| Compound | Space group | Theory | Result |
|---|---|---|---|
| Os₃RuLa₂ | R3̄m, rhombohedral | revTPSS | conventional cell volume (hexagonal axes, 18 atoms) 337.1 Å³ |
| Mg₅ScLa₄ | P4/mmm, tetragonal | DFT-r2SCAN | conventional cell volume (10 atoms) 297.8 Å³ |
| Ru₂AgCo | P6/mmm, hexagonal | MACE-MPA-0 (machine-learned potential) | conventional cell volume (12 atoms) 204.4 Å³; volume per atom 17.03 Å³ |
| TaNbP2 | Pmm2 | PET-OMat-S (machine-learned potential) | conventional cell volume (4 atoms) 64.25 Å³ |
| V6NiBi2 | P-62m | DFT (LDA) | conventional cell volume (Z = 1) 138.7 Å³ |
| AlTi | P3̄m1, trigonal | DFT-PBEsol | conventional cell volume 65.62 Å³; number of formula units Z 2 |
| Sn₃CuAgNi₇ | Imm2, orthorhombic | MACE-MPA-0 (machine-learned potential) | conventional cell volume 329.6 Å³; number of atoms in the cell 24 |
| MgK₂SiS₄ | I4̄2m, tetragonal | DFT-PBEsol | conventional cell volume 364.6 Å³; number of formula units Z 2 |